## C10H4O4Pb (P-1)
r2SCAN+rVV10 results
unit cell volume: 875.5 Å³
number of formula units Z: 4
volume per atom: 11.52 Å³

## Ga2MoO6 (P321)
r2SCAN+U results
unit cell volume: 275.4 Å³
number of formula units Z: 3

## BaSr3CaO5 (I4mm)
r2SCAN+rVV10 results
volume of the unit cell: 345.6 Å³
number of formula units Z: 2

## LaMnSbTe (Pmmn, orthorhombic)
r2SCAN+rVV10 results
cell volume (Z = 2): 243.9 Å³

## LiFeO2 (Cccm)
r2SCAN results
cell volume (32 atoms): 285.4 Å³
volume per atom: 8.920 Å³

## LiNi$_{2}$O$_{4}$ (R-3m, rhombohedral)
r2SCAN+U results
volume of the conventional unit cell (hexagonal axes): 392.3 Å³
number of formula units Z: 6

## Y$_{6}$Fe$_{2}$Al (Immm, orthorhombic)
r2SCAN results
conventional cell volume: 929.5 Å³
number of atoms in the cell: 36
volume per atom: 25.82 Å³

## Si2O3(CO3) (C2)
r2SCAN0 results
conventional cell volume (18 atoms): 275.6 Å³

## Mg3As2O8 (Cmce)
r2SCAN results
cell volume (Z = 4): 556.5 Å³
volume per atom: 10.70 Å³

## LaNi4Zn2 (I4/mmm)
PET-OMat-S (machine-learned potential) results
unit cell volume: 202.5 Å³
number of atoms in the cell: 14

## CsRbOsO$_{4}$ (I-4, tetragonal)
OFR2 results
unit cell volume (14 atoms): 361.6 Å³

## β-antimony trioxide
HSE06+D3 results
unit cell volume: 315.4 Å³
number of atoms in the cell: 20

## RhCoAl$_{2}$ (P4/mmm, tetragonal)
SevenNet-l3i5 (machine-learned potential) results
cell volume V: 50.79 Å³
number of atoms in the cell: 4

## Ti$_{2}$Ru$_{3}$Al (P4/mmm, tetragonal)
HSE12s+SOC results
unit cell volume: 82.69 Å³
number of atoms in the cell: 6
volume per atom: 13.78 Å³

## RbDySe4 (P4/nbm)
r2SCAN+rVV10 results
volume of the unit cell: 330.8 Å³
number of formula units Z: 2

## CoFeSbO$_{6}$ (P-31c, trigonal)
r2SCAN+U results
unit cell volume (Z = 2): 184.5 Å³
volume per atom: 10.25 Å³

## Sr2BiNbO6 (P4/mmm)
PBE results
volume of the unit cell: 155.7 Å³
number of atoms in the cell: 10
volume per atom: 15.57 Å³

## CaCo$_{2}$SiP (I4mm, tetragonal)
PET-OMat-S (machine-learned potential) results
cell volume: 144.3 Å³
number of formula units Z: 2

## Pd$_{10}$ZnAg (C2/m, monoclinic)
MACE-MPA-0 (machine-learned potential) results
unit cell volume (24 atoms): 373.4 Å³

## SnHfO$_{3}$ (R3m, rhombohedral)
HSE06 results
conventional cell volume (hexagonal axes, Z = 3): 216.1 Å³

## BaInAs (Pnma, orthorhombic)
PBEsol results
unit cell volume: 371.0 Å³
number of atoms in the cell: 12

## Li$_{2}$WO$_{4}$·H$_{2}$O (P2$_{1}$, monoclinic)
r2SCAN results
conventional cell volume (20 atoms): 245.2 Å³
volume per atom: 12.26 Å³

## LiZr2Ta2C3O2 (P2/m)
r2SCAN results
volume of the conventional unit cell: 233.2 Å³
number of formula units Z: 2
volume per atom: 11.66 Å³

## Ga2O3 (Pbcn)
HSE06 results
unit cell volume: 187.2 Å³
number of formula units Z: 4
volume per atom: 9.360 Å³

## Sr$_{2}$Pd$_{2}$Bi (Immm, orthorhombic)
r2SCAN+rVV10 results
cell volume (Z = 2): 257.3 Å³
volume per atom: 25.73 Å³

## AuN3Tm4 (P63/mmc)
r2SCAN results
unit cell volume (16 atoms): 254.9 Å³
volume per atom: 15.93 Å³

## Sc$_{4}$AuPSe$_{2}$ (P2/m, monoclinic)
r2SCAN results
unit cell volume: 162.9 Å³
number of formula units Z: 1

## Ti$_{3}$Mo$_{5}$ (Fmmm, orthorhombic)
HSE06 results
unit cell volume: 496.9 Å³
number of atoms in the cell: 32

## Hf$_{2}$NbCN$_{2}$ (I4mm, tetragonal)
PET-OMat-S (machine-learned potential) results
cell volume V: 140.9 Å³
number of formula units Z: 2

## CoTi$_{2}$S$_{4}$ (C2/m, monoclinic)
r2SCAN results
volume of the unit cell (Z = 2): 217.6 Å³

## BaFe$_{2}$Se$_{3}$ (Pnma, orthorhombic)
LAK results
unit cell volume: 649.0 Å³
number of atoms in the cell: 24

## CeCu2Si2 (I4/mmm)
PBEsol results
volume of the conventional unit cell (Z = 2): 157.9 Å³
volume per atom: 15.79 Å³